DFT results

* SrZn2O3 in Cmc21: r2SCAN meta-GGA bulk modulus B 113 GPa
* CaB₂C₁₆ in Cmmm: r2SCAN meta-GGA bulk modulus B 123 GPa
* Sr3Ca4Mg in P4/mmm: r2SCAN meta-GGA bulk modulus B 16 GPa
* Rh₂BiAsTe₂ in P2₁: r2SCAN+rVV10 bulk modulus B 118 GPa
* Ba3PdIn in C2/m: r2SCAN meta-GGA bulk modulus B 19 GPa
* AuSb2 in Pa-3: r2SCAN meta-GGA bulk modulus B 82 GPa
* GaTeSe₂ in P1: r2SCAN+rVV10 bulk modulus B 18 GPa
* Co₅ZrB₂ in Immm: r2SCAN meta-GGA bulk modulus B 212 GPa